Calculated properties

- FeHf<sub>4</sub>Pd<sub>15</sub> (P4/mmm, no. 123): r2SCAN volume 15.5 Å³ per atom
- monoclinic AgInGeTe2S2 (No. 5): MS-B86bl volume 30.3 Å³ per atom
- Au<sub>2</sub>Pt<sub>3</sub>Ti (Cmmm, no. 65): HISS volume 15.7 Å³ per atom
- In<sub>5</sub>NP<sub>4</sub> (R3m, no. 160), uniaxial strain ∥ [0001]: +1.5%: SevenNet-0 (machine-learned potential) volume 24.2 Å³ per atom